DFT results

When Ca6SnSiNF [#216] is calculated with DFT-PBEsol, the longitudinal speed of sound in a polycrystal is 5.882 km/s, the transverse speed of sound in a polycrystal is 3.697 km/s and the elastic Debye temperature is 432.9 K. We ran DFT-PBEsol on AgInTeSe [#1] and found that its longitudinal speed of sound in a polycrystal is 3.611 km/s, its transverse speed of sound in a polycrystal is 1.800 km/s and its elastic Debye temperature is 208.8 K. We ran GFN1-xTB (tight binding) on rock-salt titanium nitride and found that its longitudinal speed of sound in a polycrystal is 8.131 km/s, its transverse speed of sound in a polycrystal is 4.256 km/s and its elastic Debye temperature is 676.8 K. Experiment gives it a longitudinal speed of sound of 9.4 km/s (Brillouin scattering), a transverse speed of sound of 5.72 km/s (Brillouin scattering) and a Debye temperature of 636 K (rock-salt (B1)). We ran DFT-PBEsol on SrCa2Te2Se [#12] (remark: doubtful: it relaxed to a cell whose proportions differ from the given one's by over 8%) and found that its longitudinal speed of sound in a polycrystal is 4.120 km/s, its transverse speed of sound in a polycrystal is 2.415 km/s and its elastic Debye temperature is 254.6 K. When ordered Hf1.75Zr0.25Al [#8] is calculated with DFT-PBEsol, the longitudinal speed of sound in a polycrystal is 4.469 km/s, the transverse speed of sound in a polycrystal is 2.591 km/s and the elastic Debye temperature is 316.1 K. When ordered Mg0.5Zn0.5Pt3 [#225] is calculated with DFT (LDA), the longitudinal speed of sound in a polycrystal is 4.537 km/s, the transverse speed of sound in a polycrystal is 2.278 km/s and the elastic Debye temperature is 311.9 K. We ran PET-OMat-S (machine-learned potential) on RuIr3 [#221] and found that its longitudinal speed of sound in a polycrystal is 5.596 km/s, its transverse speed of sound in a polycrystal is 3.328 km/s and its elastic Debye temperature is 452.0 K. When Au7Cu [#225] is calculated with EAM (force field), the longitudinal speed of sound in a polycrystal is 3.379 km/s, the transverse speed of sound in a polycrystal is 1.333 km/s and the elastic Debye temperature is 177.1 K. We ran EAM (force field) on Zr2WAu [#225] and found that its longitudinal speed of sound in a polycrystal is 4.102 km/s, its transverse speed of sound in a polycrystal is 1.514 km/s and its elastic Debye temperature is 186.5 K. When Ba2SrCa3Mg6 [#12] is calculated with DFT-PBEsol, the longitudinal speed of sound in a polycrystal is 3.801 km/s, the transverse speed of sound in a polycrystal is 2.155 km/s and the elastic Debye temperature is 220.6 K. When HfScMn4Al8 [#123] is calculated with DFT-r2SCAN (remark: doubtful), the longitudinal speed of sound in a polycrystal is 6.303 km/s, the transverse speed of sound in a polycrystal is 3.896 km/s and the elastic Debye temperature is 513.8 K. When InAl4AsPSb3 [#8] is calculated with PET-OMat-S (machine-learned potential), the longitudinal speed of sound in a polycrystal is 4.716 km/s, the transverse speed of sound in a polycrystal is 2.653 km/s and the elastic Debye temperature is 290.6 K. We ran AM05 on MgZnHg2O4 [#2] and found that its longitudinal speed of sound in a polycrystal is 3.928 km/s, its transverse speed of sound in a polycrystal is 1.859 km/s and its elastic Debye temperature is 265.4 K. We ran DFT-PBEsol on V4AuGa [#65] and found that its longitudinal speed of sound in a polycrystal is 5.340 km/s, its transverse speed of sound in a polycrystal is 2.537 km/s and its elastic Debye temperature is 352.8 K.